First-principles data

We ran r2SCAN+rVV10 on WTiZnLiO<sub>6</sub> in No. 146 (remark: the magnetic order is undecided) and found that its total magnetic moment is 0.98 μB per formula unit.

We ran r2SCAN+rVV10 on AgK<sub>3</sub>O<sub>2</sub> in No. 167 and found that its total magnetic moment is 0.00 μB per formula unit.

We ran rev-vdW-DF2 on ThTe5 in Cmcm and found that its total magnetic moment is 0.00 μB per formula unit.

When tetragonal Ru<sub>2</sub>Sr<sub>3</sub>O<sub>7</sub> is calculated with DFT-PBEsol, the total magnetic moment is 3.45 μB per formula unit.

When AlIn<sub>3</sub>Ti<sub>12</sub> in No. 123 is calculated with DFT-r2SCAN, the total magnetic moment is 17.08 μB per formula unit.

When SrBaI<sub>4</sub> in No. 174 is calculated with r2SCAN+rVV10, the total magnetic moment is 0.00 μB per formula unit.

We ran DFT-r2SCAN on Ti8Co7Ir in I4/mmm (remark: another spin order may be lower) and found that its total magnetic moment is 7.12 μB per formula unit.

We ran r2SCAN+rVV10 on Rb4OBr2 in P-62m and found that its total magnetic moment is 0.00 μB per formula unit.

When Co<sub>2</sub>Cu<sub>2</sub>Te<sub>5</sub>Se in No. 59 is calculated with DFT-r2SCAN (remark: the magnetic order is undecided), the total magnetic moment is 0.58 μB per formula unit.

We ran DFT-r2SCAN on AlCo<sub>3</sub>WZr<sub>2</sub>Ge<sub>2</sub> in No. 6 (remark: another spin order may be lower) and found that its total magnetic moment is 1.78 μB per formula unit.

We ran DFT-HSE06 on AlAuMg<sub>2</sub>S<sub>4</sub> in No. 121 and found that its total magnetic moment is 0.00 μB per formula unit.

We ran DFT-r2SCAN on V6Cr5Ru in Immm and found that its total magnetic moment is 2.53 μB per formula unit.

We ran r2SCAN+rVV10 on HfBi<sub>2</sub>O<sub>4</sub>Se in No. 125 and found that its total magnetic moment is 0.00 μB per formula unit.

We ran DFT-r2SCAN on Pd<sub>2</sub>Ti<sub>4</sub>La in No. 141 and found that its total magnetic moment is 0.00 μB per formula unit.

When AlMn<sub>3</sub>Li<sub>2</sub>O<sub>8</sub> in No. 13 is calculated with PBE+U (remark: another spin order may be lower), the total magnetic moment is 10.00 μB per formula unit.

When Bi<sub>2</sub>BaSb in No. 131 is calculated with DFT-r2SCAN, the total magnetic moment is 0.00 μB per formula unit.

When Fr4HgSb2 in R-3m is calculated with r2SCAN+rVV10, the total magnetic moment is 0.00 μB per formula unit.

We ran DFT-PBEsol on Ir<sub>2</sub>RbCs<sub>3</sub>Cl<sub>2</sub>Br<sub>10</sub> in No. 25 (remark: another spin order may be lower) and found that its total magnetic moment is 1.95 μB per formula unit.

We ran r2SCAN+rVV10 on TaSnS<sub>2</sub> in No. 194 and found that its total magnetic moment is 0.00 μB per formula unit.

We ran DFT-r2SCAN on Ga<sub>2</sub>Cu<sub>2</sub>ZrHf in No. 187 and found that its total magnetic moment is 0.00 μB per formula unit.

When perovskite UNaO<sub>3</sub> is calculated with r2SCAN+U, the total magnetic moment is 0.00 μB per formula unit.

We ran DFT-r2SCAN on Ni<sub>3</sub>CoFe in No. 44 (remark: another spin order may be lower) and found that its total magnetic moment is 6.85 μB per formula unit.

We ran r2SCAN+U on Ba<sub>2</sub>V<sub>3</sub>O<sub>9</sub>H in No. 11 and found that its total magnetic moment is 0.00 μB per formula unit.

We ran DFT-r2SCAN on Co<sub>6</sub>Ta<sub>2</sub>C in No. 225 and found that its total magnetic moment is 0.00 μB per formula unit.